First-principles data

Formula  Space group  Method  Result
Y₂CO  R-3m  DFT (r2SCAN)  conventional cell volume (hexagonal axes, 12 atoms) 184.0 Å³
Mo₃WO₁₂  P1  DFT (r2SCAN)  conventional cell volume 211.5 Å³; number of atoms in the cell 16
Ti₂Mn₃O₈  Cmce  PBE+U  conventional cell volume (52 atoms) 625.0 Å³; volume per atom 12.02 Å³
RuCuAl₂  Fm-3m  DFT (LDA)  conventional cell volume 204.2 Å³; number of formula units Z 4; volume per atom 12.76 Å³
Sn₃Zn₂S₅  I4/mmm  DFT (r2SCAN)  conventional cell volume (20 atoms) 445.9 Å³; volume per atom 22.29 Å³
ZnInPS  R3m  HSE06+D3  conventional cell volume (hexagonal axes) 266.8 Å³; number of formula units Z 3
Y₂Pd₂In  P4/mbm  DFT (r2SCAN)  conventional cell volume (Z = 2) 219.9 Å³; volume per atom 21.99 Å³
KPd₂Se₃  P-3m1  DFT (r2SCAN)  conventional cell volume (Z = 2) 309.8 Å³
TiMo2S3Se3  Cm  rVV10  conventional cell volume 364.9 Å³; number of formula units Z 2
V₄SnC₂Se  P-6m2  DFT (r2SCAN)  conventional cell volume 103.2 Å³; number of atoms in the cell 8
CuMgV₂O₇  Cc  DFT (r2SCAN)  conventional cell volume (44 atoms) 590.0 Å³
BaSrNiBiO₆  F-43m  DFT (PBEsol)  conventional cell volume (40 atoms) 526.8 Å³